Calculated properties

Formula & Space group & System & Theory & Carbon adsorption energy calculated with the RPBE functional [eV] \\
\hline
B20 RuSi & - & (100) surface plane & RPBE & 2.61 \\
NbSn$_{2}$ & Fddd & (011) surface plane & RPBE & 3.03 \\